DFT results

| crystal | symmetry | theory | mean Bader atomic volume of barium [Å3] | mean Bader atomic volume of cadmium [Å3] | mean Bader atomic volume of technetium [Å3] | mean Bader atomic volume of oxygen [Å3] |
|---|---|---|---|---|---|---|
| Ba3CdTc2O9 | P-3m1 | r2SCAN | 21.8 | 12.7 | 9.6 | 12.4 |